gamma2′-AuCd / r²SCAN+rVV10 / cell volume V (4 atoms) 73.72 Å³ / volume per atom 18.43 Å³